crystal, symmetry, method, remark, net magnetic moment [μB per formula unit]
Ba8Pd2In3, C2/m, r2SCAN meta-GGA, -, 0.82
NiVB, #63, DFT (PBE), -, 0.00
MnCrMg2F10, #14, r2SCAN meta-GGA, another spin order may be lower, 7.0
GdNi2Al, Pmma, r2SCAN meta-GGA, the magnetic order is undecided, 0.00
MnCr2O4, Fd-3m, r2SCAN meta-GGA, -, 2.00
MoK3Te4, #217, v2-sregTM, another spin order may be lower, 1.00
Zr6FeGa2, P-62m, r2SCAN meta-GGA, -, 0.00
PbNiRhPrSb, #129, WC, another spin order may be lower, 2.18